## alpha-quartz silica
rigid-ion Morse (force field) results
unit cell volume (9 atoms): 114.1 Å³

## Mg2Ag in P-62m
r²SCAN results
unit cell volume: 175.8 Å³
number of formula units Z: 3

## Hf3NbC2N2 in P-6m2, hexagonal
vdW-DF-cx results
unit cell volume: 93.60 Å³
number of atoms in the cell: 8

## InMnVF6 in P312, trigonal
PET-OMat-S (machine-learned potential) results
unit cell volume: 159.2 Å³
number of formula units Z: 1
volume per atom: 17.69 Å³

## KPbTa2O6 in Fm-3m, cubic
vdW-DF3-opt1 results
unit cell volume: 516.4 Å³
number of formula units Z: 4
volume per atom: 12.91 Å³

## GaAlN2 in P3m1, trigonal
MACE-MPA-0 (machine-learned potential) results
unit cell volume: 44.81 Å³
number of formula units Z: 1
volume per atom: 11.20 Å³

## Zr2TiGeO8 in Cm, monoclinic
r²SCAN results
unit cell volume (Z = 2): 316.7 Å³

## Y3Co3Fe2O12 in Ia-3d, cubic
r2SCAN+U results
unit cell volume: 1883 Å³
number of atoms in the cell: 160